Computed values

Crystal; Symmetry; Case; Functional; Remark; Result
Ag2HgSiS4; Pmn21; holes; r²SCAN + spin-orbit coupling; The undoped crystal's own electrons and holes change the coefficient by 10 μV/K or more up to 10¹⁸ per cm³ at 900 K, and the second set's often at heavier doping and lower temperature too. Those values hang on the gap, and on giving electrons and holes the same relaxation time. r2SCAN usually makes a gap too narrow. HSE06 gives these bands a gap of 1.65 eV; maximum PF/τ at 300 K with a Seebeck coefficient of at least 100 μV/K in magnitude 4.8 ×10¹⁰ W/(m K² s)
Cu1 P1 Si1 Zr1; No. 129; substitutional iron on the copper site (Fe(Cu)), 1 in every 8 substituted; GGA-PBEsol; doubtful; DOS near E_F (about ±0.4 eV) 0.274 states/eV per atom
Co1 Cs2 Li2 O4; No. 2; -; HSE06; -; calculated bandgap 3.25 eV
Ru2 Si2 Zn1; No. 127; -; r²SCAN; -; "imaginary part of the dielectric constant due to interband transitions at 3 eV 9.0; imaginary part of the dielectric constant due to interband transitions at 5 eV 11"
Nb3Ir; Pm-3n; -; GGA-PBEsol; without LO-TO splitting; highest phonon wavenumber at q = 0 (without LO–TO splitting) 292 1/cm
BaCaAg2P2; P-3m1; -; r²SCAN; -; ε_s 28.5
Ba1 Ge3; No. 194; -; r²SCAN; -; bulk modulus B 36 GPa
NaNbO3; P4mm; -; SCAN; -; median of the optical transition energies 5.777 eV